Calculated properties

Calculations on Rh2ZnGe (rhodium zinc germanide) (#225) with r2SCAN meta-GGA yield a density ρ of 10.60 g cm⁻³, a cohesive energy of the solid of 4.58 eV/atom and an electronic density of states at the Fermi level N(EF) of 0.346 per eV per atom. With PBE0, we obtain for CsPbF3 (R3c) a calculated E_gap of 5.47 eV. Calculations on Bi2O2Se (#139) with GGA-PBE yield a density ρ of 9.18 g cm⁻³, a formation energy ΔEcp relative to the most competing phases of -27 meV/atom and a cohesive energy of the solid of 3.74 eV/atom. Calculations on rock-salt LuS (#225) (ε_biax = +1.5% in the (001) plane) with WC yield a calculated E_gap of 0.00 eV. Calculations on GaAl2P3 (gallium aluminum phosphide) (#156) with DFT-LDA yield a ΔEf of -0.54 eV/atom. Calculations on Gd5CuBi3 (P63/mcm) with r2SCAN+rVV10 yield a density ρ of 10.03 g cm⁻³, a formation energy ΔEcp relative to the most competing phases of -7 meV/atom, a cohesive energy of the solid of 4.53 eV/atom and an electronic density of states at the Fermi level N(EF) of 0.36 per eV per atom. With r2SCAN meta-GGA, we obtain for FeWN2 (iron tungsten nitride) (#194) a density ρ of 11.32 g cm⁻³, a formation energy ΔEcp relative to the most competing phases of -10 meV/atom, a cohesive energy of the solid of 5.96 eV/atom and an electronic density of states at the Fermi level N(EF) of 0.33 per eV per atom. Calculations on SBr4 (#59) with HSE06 hybrid DFT yield a calculated direct gap Eg^dir of 1.82 eV.